First-principles data

According to r2SCAN, B2 Eu2 Ge1 O8 (space group Pbcn, #60) has a C44 of 69.3 GPa, a C55 of 69.0 GPa and a C66 of 77.5 GPa.
At the r2SCAN+rVV10 level, amorphous Si80Al12Ca8 oxide (remark: a learned potential made the glass) shows a harmonic specific heat at 500 K of 0.962 J/(g K) and a harmonic specific heat at 600 K of 1.02 J/(g K).
At the r2SCAN+rVV10 level, Au2 Ge1 Te2 (space group P21/c, #14) shows a distance between the nearest gold and germanium atoms of 2.56 Å and a distance between the nearest gold and tellurium atoms of 2.63 Å.
According to r2SCAN + SOC, electrons in Cu2MoS4 (space group P-42m) (remark: The undoped crystal's own electrons and holes change the coefficient by 10 μV/K or more up to 10¹⁸ per cm³ at 900 K, and the second set's often at heavier doping and lower temperature too. Those values hang on the gap, and on giving electrons and holes the same relaxation time. r2SCAN usually makes a gap too narrow. HSE06 gives these bands a gap of 1.82 eV) has a 600 K Seebeck coefficient when doped to 1e+18 carriers per cubic centimeter of -709 uV/K, a 600 K Seebeck coefficient when doped to 1e+19 carriers per cubic centimeter of -511 uV/K, a 600 K Seebeck coefficient when doped to 1e+20 carriers per cubic centimeter of -316 uV/K and a 600 K Seebeck coefficient when doped to 1e+21 carriers per cubic centimeter of -145 uV/K.
According to r2SCAN+rVV10, SnTeSe4 (space group P2/m) has a B_0 of 29 GPa.
According to r2SCAN, Ca2 Cu2 Mg1 (space group C2/c, #15) has a ΔH_f of -0.10 eV/atom.
According to r2SCAN, Ga3 Ni2 Pd1 Sc3 (space group P-62m, #189) (remark: metallic, and in good metals electrons carry most of the heat) has a Pugh's ductility index (B/G) of 2.52, a speed of sound (longitudinal) of 5.30 km s⁻¹, a transverse wave speed c_T of 2.70 km s⁻¹, a mean sound speed of 3.03 km s⁻¹, a Debye temperature (Θ_D) of 357 K and a κ_L,min of 0.94 W/m·K.
At the r2SCAN level, Ag1 Ba3 Sr1 (space group P21/m, #11) shows an average Bader charge of Ba of 0.64 e, an average Bader charge of Sr of 0.03 e and an average Bader charge of Ag of -1.86 e.
At the perturbation theory (r2SCAN) level, InGaTe5 (space group I-4) (temperature: 600, bands: hse06, carriers: electrons, doping: 19) shows an ε_∞ used in AMSET of 11.6.
According to HSE06, a 2D sheet of ordered WSe0.5Te1.5 (space group Cm, #8) (3L) (remark: doubtful) has a surface ionization potential (IP) of 4.43 eV.
According to r2SCAN+U and PBEsol+U, Ba1 Fe1 La2 S5 (space group I4/mcm, #140) has a high-frequency dielectric constant of 9.92, an ionic dielectric constant ε_ion of 50.0, a n of 3.15, a n_max − n_min of 1.106, a normal-incidence reflectivity from ε_∞ of 0.268 and an electronic polarisability of 39.5 Å³ per formula unit.
According to r2SCAN+D3(BJ), LuCl3 (lutetium chloride) (space group P63/m, #176) has a V/N of 24.2 Å3/atom.
At the r2SCAN+U+rVV10 level, In4CrCl6 (space group P4/mnc) shows a distance to the convex hull of 17 meV atom⁻¹ and a ρ_calc of 4.07 g/cm³.
According to r2SCAN+U, Cu1 O12 Ru3 (space group R3c, #161) has a ρ_calc of 3.12 g/cm³ and a decomposition energy (negative if stable) of 63 meV atom⁻¹.
At the r2SCAN level, HfRu on an amorphous HfSiO4 substrate (remark: a learned potential made the glass) shows a vacuum WF of the gate electrode with the dielectric removed of 3.49 eV and an ideal work of separation with unrelaxed surfaces of 2.57 J/m2.
According to r2SCAN+U shifted to the HSE06 gap, Y2MnCrO6 (space group P21/c) has a computed optical absorption onset relative to E_g of 0.03 eV, a direct optical absorption onset E_onset at 10 μm⁻¹ of 2.74 eV, a linear absorption coefficient (direct transitions, 589 nm) of 0.00 per μm and an ideal PCE at 0.5 μm absorber thickness (direct transitions only) of 8.2 %.
At the r2SCAN+rVV10 level, BiSe2 (space group C2/m) shows a distance to the convex hull of 15 meV atom⁻¹, a cohesive energy (E_coh) of 3.00 eV/atom, a ρ_calc of 7.30 g/cm³ and a spin-orbit-corrected formation energy per atom of -0.269 eV/atom.
According to r2SCAN, Ag2 H2 O7 P2 (space group Fddd, #70) has a ΔH_f of -1.57 eV/atom.
Experimentally, ZrF4(H2O)3 (phase not stated) has a formation enthalpy of -674.6 kcal/mol (solution calorimetry). According to r2SCAN+rVV10, ZrF4·3H2O (space group P-1, #2) has a ΔH_f of -2.17 eV/atom.
At the HSE06 with r2SCAN's spin-orbit shift level, a SnO/WSe2 heterobilayer shows a computed band gap of the bottom layer of 1.72 eV and a computed band gap of the top layer of 3.96 eV.
At the r2SCAN level, Mg1 S4 Sc1 Ti1 (space group Imma, #74) shows a saturation magnetic polarisation J_s of 0.080 T and a spin polarization of the density of states at the Fermi level of 100 %.
According to r2SCAN, RbO3 (space group P21) has a C11 of 33.5 GPa, a C12 of 11.1 GPa, a C13 of 16.7 GPa, a C22 of 27.4 GPa, a C23 of 15.9 GPa and a C33 of 35.1 GPa.
At the r2SCAN with HSE06 band edges level, largely disordered HfNi on an amorphous HfO2 substrate (remark: a learned potential made the glass; doubtful) shows a φ_Bp of 4.331 eV.
At the r2SCAN level, Al4 La1 Sc1 (space group R-3m, #166) shows an unscreened Drude ħω_p of 2.95 eV, an energy of the lowest-lying plasmon of 13.86 eV, a LSPR quality factor −ε′/ε″ (λ = 633 nm) of 0.10, a percentage of solar radiation absorbed by an opaque slab of 38 %, a VLT (10 nm film) of 18 % and a hyperbolic bandwidth of 0.00 eV.
At the r2SCAN with HSE06 band edges level, interstitial hydrogen (H_i) in Ba2 Sn1 (space group Pnma, #62) (growth conditions most conducive to defect formation) (remark: further charges may be stable) shows a defect formation energy of the +1 charge state for E_F at the valence band edge of 0.70 eV and a defect formation energy of the -1 charge state for E_F at the valence band edge of 0.78 eV.
At the r2SCAN level, epsilon-Fe2N-type ditungsten carbide shows an rms atomic displacement of tungsten per Cartesian direction at 0 K of 0.027 Å and an rms atomic displacement of carbon per Cartesian direction at 0 K of 0.049 Å.
At the r2SCAN level, CoIn2/ZnO(0001) shows an interfacial energy γ of 0.82 J/m2.
At the r2SCAN+U level, Ca1 Co1 F6 Na1 (space group C2, #5) shows a computed minimum direct energy gap of 2.50 eV.
In experiments on MnGeO3 (orthopyroxene (enstatite type), Pbca), the ordered moment is 4.37 μB (for Mn, 1.1 K, first Mn sublattice, neutron diffraction). At the HLE17 level, post-perovskite manganese metagermanate (remark: not the ground state) shows a maximum site-projected spin moment of 4.635 μB.
According to evGW0@r2SCAN, O6 S1 Sr1 Zr1 (space group P312, #149) has a computed lowest direct bandgap of 4.735 eV.
At the r2SCAN + SOC level, Co2 Ni5 Pt1 (space group Pbam, #55) shows a MAE density of 0.70 MJ/m³, a magnetic anisotropy energy (MAE) of 0.056 meV per magnetic atom, a μ₀H_a of 1.7 T, a magnetic hardness parameter √(K/(μ₀M_s²)) of 0.92, a theoretical maximum energy product of 209 kJ/m³ and a spin magnetization of 1.02 T.
According to r2SCAN, La1 Ni4 Si1 (space group Cmmm, #65) has a shear modulus μ of 57.9 GPa, an E of 154 GPa, a Poisson ratio of 0.33, a ρ_calc of 7.87 g/cm³, an inverse volume compressibility of 147 GPa and a universal anisotropic index of 0.35.